When the tetragonal zirconia-structured ZrO2 (101)/Sn (100) interface is calculated with r2SCAN+rVV10 with HSE06 band edges, the electron barrier is 1.41 eV.